According to PBEsol, SnLiCsBr4Cl2 [No. 5] has a unit-cell volume (Z = 2) of 626.6 Å³.
According to r2SCAN+rVV10, Ta2AgTe4 [No. 6] has a unit-cell volume of 179.6 Å³ and a number of atoms in the cell of 7.
At the r2SCAN+U level, WSi2O6 [No. 121] shows a unit-cell volume of 803.5 Å³ and a number of formula units Z of 4.
According to PBEsol, Hf6Ge2N [No. 162] has a unit-cell volume of 172.2 Å³ and a number of atoms in the cell of 9.
At the r2SCAN+U level, VLiPO4 [No. 63] shows a unit-cell volume (28 atoms) of 282.5 Å³.
At the r²SCAN level, Cd5S3SeTe [No. 44] shows a unit-cell volume of 557.2 Å³ and a number of atoms in the cell of 20.
At the PBEsol level, ZnCd4Se4S [No. 1] shows a unit-cell volume (10 atoms) of 262.2 Å³ and a volume per atom of 26.22 Å³.
According to r²SCAN, SnCuTi [No. 186] has a unit-cell volume (6 atoms) of 100.7 Å³ and a volume per atom of 16.79 Å³.